Ca4Cd2As2Te3 [P-3m1] was studied in r²SCAN+rVV10, where its magnetic moment per formula unit equals 0.00 μB. Within PBE+U, TiMn4Fe3O12 [Im-3] (remark: another spin order may be lower) is found to have a magnetic moment per formula unit of 26.0 μB. Within DFT (r2SCAN), LiPt2Be2 [I4/mmm, tetragonal] is found to have a magnetic moment per formula unit of 0.00 μB. Within DFT (PBEsol), Ta2CrTe6 [C2/m, monoclinic] (remark: other calculations of this phase find no net moment) is found to have a magnetic moment per formula unit of 2.83 μB. Within hybrid DFT (HSE06), BiScO3 (bismuth scandate) [C2/c, monoclinic] is found to have a magnetic moment per formula unit of 0.00 μB. Within DFT (r2SCAN), Co3Ge2 [P-6m2, hexagonal] (remark: other calculations of this phase find no net moment) is found to have a magnetic moment per formula unit of 3.03 μB. Within r²SCAN+U, CrVO2 [P2/c, monoclinic] (remark: the magnetic order is undecided) is found to have a magnetic moment per formula unit of 2.0 μB. YRhP [P-6m2] was studied in DFT (PBEsol), where its magnetic moment per formula unit equals 0.00 μB. LiPbF3 [Imma, orthorhombic] was studied in DFT (PBE), where its magnetic moment per formula unit equals 0.00 μB. Within r²SCAN+U, RbFeSiO4 [Pna21] is found to have a magnetic moment per formula unit of 0.00 μB. Sr2TeBr2 [P-3m1, trigonal] was studied in DFT (r2SCAN), where its magnetic moment per formula unit equals 0.00 μB. Within r²SCAN+rVV10, C4H6CuO5 [Pmn21, orthorhombic] is found to have a magnetic moment per formula unit of 1.00 μB. Within r²SCAN+rVV10, Rh2GeS5 [P-6m2, hexagonal] is found to have a magnetic moment per formula unit of 0.00 μB. Gd8Lu7VO24 [P-1, triclinic] was studied in DFT (r2SCAN) (remark: the magnetic order is undecided), where its magnetic moment per formula unit equals 26.0 μB. Within r²SCAN+rVV10, ScIrSbTe5 [P1, triclinic] is found to have a magnetic moment per formula unit of 0.00 μB. Within hybrid DFT (HSE06), rock-salt lanthanum phosphide is found to have a magnetic moment per formula unit of 0.00 μB. Within DFT (PBEsol), CaMg6Pr [P-6m2, hexagonal] (remark: another spin order may be lower) is found to have a magnetic moment per formula unit of 2.84 μB. NpGe3 [P4/mmm, tetragonal] was studied in PBEsol+SOC, where its magnetic moment per formula unit equals 0.00 μB. NiCoSnO5 [P-1, triclinic] was studied in r²SCAN+U+rVV10 (remark: the magnetic order is undecided), where its magnetic moment per formula unit equals 3.00 μB. IrCo3 [R-3m, rhombohedral] was studied in vdW-DF-cx (remark: other calculations of this phase find no net moment), where its magnetic moment per formula unit equals 4.83 μB. Within DFT (r2SCAN), BaIr4Sb12 [Im-3] is found to have a magnetic moment per formula unit of 0.00 μB. Be4WO7 [F-43m, cubic] was studied in DFT (r2SCAN), where its magnetic moment per formula unit equals 0.00 μB. Nb3W2Tl [Cmcm] was studied in DFT (r2SCAN), where its magnetic moment per formula unit equals 0.00 μB. Within DFT (r2SCAN), Cr2Te3 (chromium(III) telluride) [R-3, rhombohedral] is found to have a magnetic moment per formula unit of 6.07 μB.